BiAlSb2S6 (R3m) by rVV10 -> volume of the conventional unit cell (hexagonal axes) 718.3 Å³, number of atoms in the cell 30
NbW (Amm2) by PET-OMAD-S (machine-learned potential) -> volume of the conventional unit cell (12 atoms) 198.5 Å³, volume per atom 16.54 Å³
Y4Si5Ge (C2/m) by DFT-PBEsol -> volume of the conventional unit cell 392.2 Å³, number of atoms in the cell 20, volume per atom 19.61 Å³
trigonal La2MoO6 (P-3c1, trigonal) by SCAN -> volume of the conventional unit cell (Z = 2) 223.9 Å³
orthorhombic AgScSe2 (Ama2, orthorhombic) by DFT-r2SCAN -> volume of the conventional unit cell (32 atoms) 885.7 Å³, volume per atom 27.68 Å³
rhombohedral Ca4PdO6 (R-3c, rhombohedral) by DFT-r2SCAN -> volume of the conventional unit cell (hexagonal axes, Z = 6) 840.4 Å³, volume per atom 12.73 Å³
tetragonal LaYTi2O6 (P4/mmm, tetragonal) by DFT-r2SCAN -> volume of the conventional unit cell (Z = 1) 118.6 Å³
tetragonal Rh2ZnPdBi8 (I4/mmm, tetragonal) by DFT-PBEsol -> volume of the conventional unit cell (Z = 2) 610.3 Å³, volume per atom 25.43 Å³